{"compound": "Na₄OBr₂", "space_group": "I4/mmm", "method": "SevenNet-l3i5 (machine-learned potential)", "volume of the unit cell [Å³]": 314.1, "number of atoms in the cell": 14}
{"compound": "SrCaCoAl", "space_group": "Cm", "method": "SevenNet-0 (machine-learned potential)", "volume of the unit cell (8 atoms) [Å³]": 234.2}
{"compound": "Ti₂TaGe₃", "space_group": "Pmmm", "method": "HSE", "volume of the unit cell (6 atoms) [Å³]": 95.26}
{"compound": "Ti₅Mo", "space_group": "P3̄m1", "method": "r²SCAN", "volume of the unit cell [Å³]": 99.52, "number of formula units Z": 1}
{"compound": "TlBi₂", "space_group": "P6/mmm", "method": "GGA-PBEsol", "volume of the unit cell (3 atoms) [Å³]": 91.75}
{"compound": "Ga4PAsSb2", "space_group": "Amm2", "method": "HSE03", "volume of the unit cell [Å³]": 403.8, "number of formula units Z": 2}
{"compound": "Ga₃Al₂P₂As₃", "space_group": "R3m", "method": "MACE-MPA-0 (machine-learned potential)", "volume of the unit cell (hexagonal axes) [Å³]": 671.0, "number of formula units Z": 3}
{"compound": "half-Heusler ScAuSn", "method": "PET-MAD-S 1.6 (machine-learned potential)", "volume of the unit cell (Z = 4) [Å³]": 269.9, "volume per atom [Å³]": 22.49}
{"compound": "ordered Cd₀.₇₅Zn₀.₂₅S₀.₂₅Te₀.₅Se₀.₂₅", "space_group": "Pm", "method": "BEEF-vdW", "volume of the unit cell [Å³]": 248.7, "number of atoms in the cell": 8}
{"compound": "Nb3MoSi2Ge2", "space_group": "Pmm2", "method": "r²SCAN", "remark": "doubtful: it relaxed to a cell whose proportions differ from the given one's by over 8%", "volume of the unit cell [Å³]": 130.2, "number of formula units Z": 1}
{"compound": "GeAs2S4", "space_group": "R-3m", "method": "HSE06+D3", "volume of the unit cell (hexagonal axes, 21 atoms) [Å³]": 401.7, "volume per atom [Å³]": 19.13}
{"compound": "stannite-type copper cadmium tin selenide", "method": "r²SCAN", "volume of the unit cell (16 atoms) [Å³]": 392.8}
{"compound": "ordered GeSe₀.₅Te₀.₅", "space_group": "R3̄m", "method": "GGA-PBE", "volume of the unit cell (hexagonal axes) [Å³]": 298.3, "number of atoms in the cell": 12}
{"compound": "Ag₄SnSb", "space_group": "P4/mmm", "method": "HSE", "volume of the unit cell [Å³]": 123.3, "number of formula units Z": 1}
{"compound": "LaTiSbO₆", "space_group": "P312", "method": "HSE", "volume of the unit cell (9 atoms) [Å³]": 121.9}
{"compound": "Sn4SbAs2", "space_group": "I-42m", "method": "PET-OMat-S (machine-learned potential)", "volume of the unit cell [Å³]": 440.6, "number of formula units Z": 2, "volume per atom [Å³]": 31.47}
{"compound": "CaCrO₂", "space_group": "P4/mmm", "method": "GGA-PBEsol", "remark": "not the ground state", "volume of the unit cell [Å³]": 46.55, "number of atoms in the cell": 4, "volume per atom [Å³]": 11.64}
{"compound": "ScIrSi", "space_group": "Pnma", "method": "r²SCAN", "volume of the unit cell [Å³]": 190.9, "number of atoms in the cell": 12}
{"compound": "Ti6Ni7", "space_group": "R-3m", "method": "r²SCAN", "volume of the unit cell (hexagonal axes, Z = 3) [Å³]": 506.0}
{"compound": "Sn₄C₃O", "space_group": "Cmmm", "method": "r²SCAN", "volume of the unit cell [Å³]": 223.4, "number of atoms in the cell": 16}
{"compound": "YCo₂As₂", "space_group": "I4/mmm", "method": "LDA", "volume of the unit cell (Z = 2) [Å³]": 148.4}
{"compound": "(AsBr₃)₂(As₄O₄Se₂)", "space_group": "C2", "method": "r2SCAN+D4", "volume of the unit cell (36 atoms) [Å³]": 1072}
{"compound": "CsCl-type zirconium cobalt", "method": "r²SCAN", "volume of the unit cell [Å³]": 33.04, "number of atoms in the cell": 2, "volume per atom [Å³]": 16.52}
{"compound": "ZrPd3Ge4", "space_group": "Pm", "method": "GGA-PBEsol", "volume of the unit cell [Å³]": 136.1, "number of atoms in the cell": 8}